According to r2SCAN meta-GGA, MgCu4Sb in F-43m has a Cu 3d PDOS at E_F (states/eV/Cu atom) of 0.080, a Sb 5s PDOS at E_F (states/eV/Sb atom) of 0.16 and a Sb 5p PDOS at E_F (states/eV/Sb atom) of 0.38.
According to r2SCAN meta-GGA, AgPdY in I4mm, no. 107 has an Y 4d PDOS at E_F (states/eV/Y atom) of 0.89, a Pd 4d PDOS at E_F (states/eV/Pd atom) of 0.12 and an Ag 4d PDOS at E_F (states/eV/Ag atom) of 0.024.
According to r2SCAN meta-GGA, Hf3Y in P6_3/mmc, no. 194 has an Y 4d PDOS at E_F (states/eV/Y atom) of 0.41 and a Hf 5d PDOS at E_F (states/eV/Hf atom) of 0.74.
According to r2SCAN meta-GGA, RhCe2N3 in Immm, no. 71 has a Ce 5d PDOS at E_F (states/eV/Ce atom) of 0.19, a Ce 4f PDOS at E_F (states/eV/Ce atom) of 0.77, a Rh 4d PDOS at E_F (states/eV/Rh atom) of 0.53 and a N 2p PDOS at E_F (states/eV/N atom) of 0.11.
At the r2SCAN meta-GGA level, Mg6NbGa12 in R-3 shows a Nb 4d PDOS at E_F (states/eV/Nb atom) of 1.79, a Ga 4s PDOS at E_F (states/eV/Ga atom) of 0.10 and a Ga 4p PDOS at E_F (states/eV/Ga atom) of 0.34.
At the r2SCAN meta-GGA level, InRh8Y3 in R3m, no. 160 shows an Y 4d PDOS at E_F (states/eV/Y atom) of 0.57, a Rh 4d PDOS at E_F (states/eV/Rh atom) of 0.92, an In 5s PDOS at E_F (states/eV/In atom) of 0.40 and an In 5p PDOS at E_F (states/eV/In atom) of 0.25.
At the r2SCAN meta-GGA level, SnPd2Hf2 in P4/mbm, no. 127 shows a Hf 5d PDOS at E_F (states/eV/Hf atom) of 0.62, a Pd 4d PDOS at E_F (states/eV/Pd atom) of 0.14, a Sn 5s PDOS at E_F (states/eV/Sn atom) of 0.025 and a Sn 5p PDOS at E_F (states/eV/Sn atom) of 0.19.
According to r2SCAN meta-GGA, PdRh6Co in C2/m, no. 12 has a Co 3d PDOS at E_F (states/eV/Co atom) of 1.16, a Rh 4d PDOS at E_F (states/eV/Rh atom) of 1.11 and a Pd 4d PDOS at E_F (states/eV/Pd atom) of 0.84.
According to r2SCAN meta-GGA, RhY3B7 in Cmcm, no. 63 has an Y 4d PDOS at E_F (states/eV/Y atom) of 0.41, a Rh 4d PDOS at E_F (states/eV/Rh atom) of 0.44 and a B 2p PDOS at E_F (states/eV/B atom) of 0.090.
According to r2SCAN meta-GGA, CaCu5-type Cu5Sr has a Sr 4d PDOS at E_F (states/eV/Sr atom) of 0.80 and a Cu 3d PDOS at E_F (states/eV/Cu atom) of 0.12.
At the r2SCAN meta-GGA level, Pt4Co3Mn in Pmma, no. 51 shows a Mn 3d PDOS at E_F (states/eV/Mn atom) of 0.33, a Co 3d PDOS at E_F (states/eV/Co atom) of 0.65 and a Pt 5d PDOS at E_F (states/eV/Pt atom) of 0.30.
At the r2SCAN meta-GGA level, Rh3Ni2Fe in Cmmm, no. 65 shows a Fe 3d PDOS at E_F (states/eV/Fe atom) of 0.43, a Ni 3d PDOS at E_F (states/eV/Ni atom) of 0.79 and a Rh 4d PDOS at E_F (states/eV/Rh atom) of 0.81.